DFT results

Compound, Symmetry, Theory, in-plane hole effective mass [m_e], mh* (DOS) [m_e], Valence-band effective DOS at 300 K [cm^-3], Energy separation to the next valence band of the same spin [eV], Absolute energy difference between the majority- and minority-spin VBMs [eV]
CmSbBr6, C2, r2SCAN+rVV10, 2.1, 2.6, 1e+20, 0.58, 0.06